compound & space group & system & method & remark & result \\
\hline
V3Pd4 & Cmmm & Ag substituting for Pd (15-fold site), 1 in 16 & DFT-r2SCAN & - & unit cell dimension a 4.802 Å; unit-cell edge length b 8.316 Å; c 4.958 Å; average distance from the impurity site to the 15 nearest atoms 2.920 Å; ΔV$_{atom}$/V$_{atom}$ 0.475 % \\
(010)-oriented Eu1 F1 Mo1 O4 surface & P2$_1$/c & top layer O, then O, from the bulk band edges & DFT-HSE06 & - & surface IP 9.9 eV \\
Co1 Ni1 Sn1 Zr1 & F$\bar{4}$3m & - & DFT-r2SCAN & - & average Bader volume of Zr 13.5 Å³; average Bader volume of Co 14.7 Å³; average Bader volume of Ni 14.7 Å³; average Bader volume of Sn 19.2 Å³ \\
CaAl2Sb2O7 & R32 & - & DFT-HSE06 & - & calculated VBM–CBM gap 4.4 eV \\
Ca1 Cl4 F4 Sr3 & P4mm & - & AFQMC on cohesion (against r2SCAN) & - & auxiliary-field quantum Monte Carlo correction to the cohesive energy -0.05 eV per atom \\
Al1 P2 & P6/mmm & - & SOGGA & doubtful: it relaxed to a cell whose proportions differ from the given one's by over 8% & average volume per atom 15 Å³/atom \\
Hf1 Se10 Zr4 & P$\bar{3}$m1 & - & rVV10 & - & frequency of the lowest Γ-point optical mode (negative values denote imaginary frequencies) 13.84 cm-1 \\
Sb1 Sc5 Te4 & Immm & - & r2SCAN+rVV10 & - & wavelength of the dip in reflectivity 720 nm; reflectance at the dip minimum 23 % \\
B1 Br3 P4 S3 & P2$_1$/m & - & r2SCAN+D4 & - & enthalpy of formation -0.3 eV per atom \\
Cr7 Nb5 O24 & Cmm2 & - & DFT-r2SCAN & - & calculated VBM–CBM gap 0.0 eV \\
Cr2 Mo1 Rh5 & I4/mmm & - & DFT-r2SCAN & metallic, and in good metals electrons carry most of the heat & ratio of bulk to shear moduli (K/G) 1.87; longitudinal sound velocity v$_L$ 6.12 km/s; transverse wave speed c$_T$ 3.42 km/s; average sound speed v$_{avg}$ 3.81 km/s; T$_{Debye}$ 473 K; lower limit of lattice thermal conductivity 1.3 W m-1 K-1 \\
Ir1 O1 Sc3 & Cmcm & - & DFT-r2SCAN & - & reflectivity at 450 nm 35 %; reflectivity at 550 nm 45 %; reflectivity at 633 nm 48 %; reflectivity at 650 nm 49 % \\
Mo5 Sc1 & Cmmm & - & DFT-r2SCAN & - & ε$_2$^inter(3 eV) 23; ε$_2$^inter(5 eV) 16 \\
Mg1 N4 Zr3 & I4/mmm & - & MACE-MPA-0 (machine-learned potential) & - & bulk modulus B$_0$ 209 GPa \\
(010)-oriented In2 Te1 surface & Cmcm & 19.4-Å-thick slab & DFT-r2SCAN & - & average nearest-neighbor distance ⟨d$_{NN}$⟩ 3.032 Å; film thickness (nucleus to nucleus) 17.88 Å; closest atom–atom distance 2.951 Å \\
orthorhombic Co$_2$Si (101)/monoclinic HfSe$_3$ (001) interface & - & - & r2SCAN+rVV10 & - & smallest cross-interface atomic separation 2.17 Å; dipole potential step across the interface 0.19 eV \\